Ir5Ta4W (space group P4/mmm); DFT (r2SCAN); colour CIELAB (L*) 77; colour CIELAB (a*) -2; colour CIELAB (b*) -6; colour CIELAB (C*) 6
L12 Rh3Ti, at 600 K; DFT (r2SCAN) (remark: metallic, and in good metals electrons carry most of the heat; by r2SCAN, their part is 61 W/(m K) at 300 K; the lattice part leaves out scattering by electrons, so may be too high); lattice thermal conductivity 8.1 W/(m K); isotopically pure lattice thermal conductivity 8.1 W/(m K); lattice thermal conductivity in 100 nm grains 6.7 W/(m K); lattice thermal diffusivity 2.8 mm²/s; isochoric heat capacity 2.93 MJ/(m³ K); heat capacity weighted anharmonic linewidth percent of frequency 1.3
BN/HgI2 vdW heterojunction; r2SCAN+rVV10 with HSE06 band edges (remark: this method failed a lab check: barrier for holes); hole barrier from the lower sheet into the upper 0.217 eV
Au2GaSc (space group P6_3/mmc); DFT (r2SCAN); electrons per atom (filled shells, Ga 4p) 2.7; band centre from the Fermi level (filled shells, Ga 4p) -3.62 eV
C3SY6 (space group P2_1/m); DFT (r2SCAN); formation energy -0.78 eV per atom
Ga5As3Se3 (space group Pmm2), Se on As's site, site 2g at 0 0.17 0.76, in the growth that favours it most; r2SCAN+rVV10 with HSE06 band edges; formation energy with Fermi level at valence band top (charge +1) -0.13 eV; formation energy with Fermi level at valence band top (charge 0) 1.33 eV; formation energy with Fermi level at valence band top (charge -1) 3.02 eV
HgNa2SSe3Si (space group Cm); DFT (r2SCAN); lowest optical phonon at the zone centre (negative if imaginary) 46.08 cm⁻¹
Na2Ce2US6 (space group C2/m); r2SCAN+rVV10; volume 26.1 Å³ per atom
GeLi2Se3 (space group Imm2); B3LYP; volume 24.6 Å³ per atom
Ir2PbY5 (space group I4/mcm); DFT (r2SCAN); shear modulus 22.4 GPa; Young's modulus 60.2 GPa; Poisson ratio 0.34; density 8.31 g/cm³; hydrostatic bulk modulus 63.4 GPa; universal anisotropy index 0.31
barium metatitanate (space group C222_1), barium vacancy (V_Ba), site 8c at 0.01 0.33 0.1, in the growth that favours it most; r2SCAN with HSE06 band edges; formation energy with Fermi level in mid gap 1.42 eV
CrB-type niobium monoboride; DFT (r2SCAN); percent change of axes for 1 percent of volume (a) 0.34; percent change of axes for 1 percent of volume (b) 0.35; percent change of axes for 1 percent of volume (c) 0.31
B4Hf3 (space group Immm); DFT (r2SCAN); superconducting temperature at other mu star (0.10) 0.00 K; superconducting temperature at other mu star (0.16) 0.00 K
wurtzite aluminium antimonide (space group P6_3mc), titanium incorporated on the aluminum sublattice (Ti_Al); r2SCAN+rVV10 with HSE06 band edges; transition level above valence band (+1/0) 0.32 eV; transition level below conduction band (+1/0) 1.32 eV; transition level above valence band (0/-1) 0.94 eV; transition level below conduction band (0/-1) 0.70 eV
β-trisilicon tetranitride, N(1s) photoemission peak, reference: TiN, in space group 225; DFT (r2SCAN); binding energy from the valence band top 396.43 eV; binding energy shift -0.74 eV; initial state part of the shift -2.65 eV; screening part of the shift 1.91 eV
CaLiPt2Si2 (space group P-3m1); DFT (r2SCAN); absorption of a small sphere in water (400 to 700 nm) 32 μm²/μm³; absorption of a small sphere in water (700 to 1350 nm) 3.5 μm²/μm³
Ba2S4Zr (space group P2_1/m); r2SCAN+rVV10; calculated band gap 2.73 eV
Rb2LiAlF6 (space group Fm-3m), element: Li; PBEsol, harmonic; lowest optical phonon at Γ (negative if imaginary) by PBEsol 110 cm⁻¹; highest phonon at Γ without the LO shift by PBEsol 532 cm⁻¹; lowest phonon among the waves that double the cell (negative if imaginary) by PBEsol 18 cm⁻¹; most imaginary phonon (negative, or 0 if there is none) by PBEsol -20 cm⁻¹; top of the phonon spectrum by PBEsol 604 cm⁻¹
Ca2GaO6V (space group P2_1/c); DFT (r2SCAN); hole mass (at 7° from c) 3.1 m_e; hole mass (at 7° from the normal to the bc plane) 3.7 m_e; hole mass (along b) 3.9 m_e
P4/nmm AgLaOS(103) on P-3m1 AgScSe2(10-14); r2SCAN+rVV10; work of separation 1.41 J/m²; shortest distance across 1.96 Å; interface dipole -1.11 eV
F4La2S2Sr (space group I4/mmm), holes in the valence band; r2SCAN with spin–orbit coupling; Seebeck coefficient at 300 K (doping 1e+18 per cm³) 547 μV/K; Seebeck coefficient at 300 K (doping 1e+19 per cm³) 351 μV/K; Seebeck coefficient at 300 K (doping 1e+20 per cm³) 173 μV/K; Seebeck coefficient at 300 K (doping 1e+21 per cm³) 69 μV/K
Ca2MgSe3 (space group P-3m1); DFT (LDA); electron effective mass 0.39 electron masses
AtLi2Na3O6 (space group C2/m); r2SCAN shifted to the HSE06 gap; refractive index at long wavelengths 1.85; electronic permittivity 3.41; refractive index at 589 nm 1.91; birefringence at long wavelengths 0.053; birefringence at 589 nm 0.065; Abbe number 16
AsIn3O7 (space group C222_1); DFT (r2SCAN); nearest neighbours (As–O) 1.81 Å; nearest neighbours (In–O) 2.11 Å
(10-12)-oriented AlC2Zr3 MAX phase surface (space group P6_3/mmc), outermost layer a half-occupied layer of Al2C2, subsurface Zr; DFT (r2SCAN); surface energy 2.19 J/m²
(110)-oriented GaRu4Ti5 surface (space group P4/mmm), 8.7 Å film; DFT-PBEsol; density of states within about 0.2 eV of the Fermi level 0.773 states/eV per atom
InPF6 (space group R-3m); DFT (r2SCAN); shear modulus 6.4 GPa; Young's modulus 17.1 GPa; Poisson ratio 0.34; density 3.59 g/cm³; hydrostatic bulk modulus 17.5 GPa; universal anisotropy index 1.5
Cr4GaS8 (space group F-43m); DFT (r2SCAN); log moment slope with log volume 0.49; hydrostatic bulk modulus 71.1 GPa
Nb3Mo2Mn (space group Cmmm); DFT (r2SCAN); formation energy -0.05 eV per atom
Dy3LaS6 (space group P2_1/m); r2SCAN shifted to the HSE06 gap; refractive index at 589 nm (along a) 2.64; refractive index at 589 nm (along b) 2.66; refractive index at 589 nm (perpendicular to the ab plane) 2.67
AsInSr (space group P3m1); r2SCAN+rVV10; electron density of states mass 1.1 m_e; effective density of conduction states at 300 K 2.8e+19 per cm³; distance to the next conduction band 0.42 eV; hole mass 0.28 m_e; hole density of states mass 0.82 m_e; effective density of valence states at 300 K 1.9e+19 per cm³
Cl6CsHOs (space group P-1); hybrid DFT (HSE06); calculated band gap 1.59 eV